Computed values

formula & space group & system & theory & remark & formation energy from the elements [eV/atom] & experiment \\
\hline
tetragonal Cd$_2$SnSiP$_4$ & I$\bar{4}$ & - & r²SCANh & - & -0.24 & - \\
orthorhombic NaAuScTe$_3$ & Cmcm & - & r²SCAN+rVV10 & - & -0.87 & - \\
orthorhombic VRuCoSi$_3$ & Pmm2 & - & DFT-HSE06 & doubtful: it includes the strain energy of another functional's geometry & -0.36 & - \\
triclinic CsMnCr$_2$O$_8$ & P$\bar{1}$ & - & r²SCAN+U & - & -1.88 & - \\
tetragonal CoRh$_2$Ir & I4/mmm & - & DFT-r2SCAN & - & 0.01 & - \\
rhombohedral HgSc4As4Se & R3m & - & DFT-HSE06 & - & -0.96 & - \\
monoclinic TiTaBi$_2$ & Cm & - & r²SCAN+rVV10 & - & -0.12 & - \\
tetragonal Fe$_7$Ni$_3$ & P4/mmm & - & DFT-r2SCAN & - & -0.04 & - \\
Ag3Ba2SrAsSb2 & Amm2 & - & PET-OMat-S (machine-learned potential) & - & -0.65 & - \\
monoclinic SrLaBi$_3$Nb$_2$O$_{11}$Te & P2$_1$ & - & r²SCANh & - & -2.41 & - \\
tetragonal CuAu$_3$ & I4/mmm & - & DFT-r2SCAN & - & -0.02 & CuAu3 (phase not stated): formation enthalpy -16.1 kJ/mol (298 K) \\
Ca$_3$Ge$_{0.381}$Sn$_{0.619}$O & Pm$\bar{3}$m & random solid solution & DFT-r2SCAN & - & -1.78 & - \\
WMoRuCu & Pmm2 & - & LAK & doubtful: it includes the strain energy of another functional's geometry & 0.23 & - \\
rhombohedral Y$_5$C & R$\bar{3}$m & - & DFT-r2SCAN & - & -0.20 & - \\
monoclinic AuSbTe & C2/m & - & PET-OMAD-S (machine-learned potential) & - & -0.03 & - \\
cubic SrPtTe & P2$_1$3 & - & r²SCAN+rVV10 & - & -1.07 & - \\
rhombohedral YMgNS & R$\bar{3}$m & - & r²SCAN+D3(BJ) & - & -1.45 & - \\
cubic Ni$_2$InSn$_3$ & Pn$\bar{3}$m & - & PET-OMat-S (machine-learned potential) & - & -0.19 & - \\
triclinic C$_{10}$H$_6$Br$_2$AgI$_4$N$_2$ & P$\bar{1}$ & - & optB88-vdW & doubtful: it includes the strain energy of another functional's geometry & -0.01 & - \\
Rb3CmF8 & I4/mmm & - & DFT-r2SCAN & - & -3.01 & - \\
monoclinic PtNb$_2$Te$_6$ & C2/m & isolated sheet, 1-layer slab & BEEF-vdW & doubtful: it includes the strain energy of another functional's geometry & -0.31 & - \\
tetragonal Y$_2$RuGa & P4/mmm & - & DFT-r2SCAN & - & -0.53 & - \\
hexagonal Ba$_3$SrNb$_2$O$_9$ & P6$_3$/m & - & DFT-HSE06 & - & -3.01 & - \\
orthorhombic Ca$_3$AgGa$_2$ & Cmmm & - & DFT-r2SCAN & - & -0.41 & - \\
monoclinic Tl$_2$PuCl$_6$ & P2$_1$/c & - & r²SCAN+U & - & -1.71 & - \\
β-magnesium molybdate & - & - & PBE0 & - & -2.33 & formation enthalpy -1400.1 kJ/mol (298 K) \\
CoPt3Cu3 & R3m & - & MACE-MPA-0 (machine-learned potential) & - & 0.04 & - \\
hexagonal RbKNaSb & P6$_3$mc & - & DFT (LDA) & - & -0.47 & - \\
orthorhombic W$_2$CSi & Pmc2$_1$ & - & DFT-PBEsol & - & 0.12 & - \\
tetragonal B$_4$As$_3$P & I$\bar{4}$2m & - & DFT-r2SCAN & - & -0.19 & - \\
tetragonal Mn$_2$Ir$_2$Co$_2$GaSi & P$\bar{4}$m2 & - & MACE-MPA-0 (machine-learned potential) & - & -0.38 & - \\
tetragonal SrBiSb$_2$ & P4/mmm & - & r²SCAN+rVV10 & - & -0.48 & - \\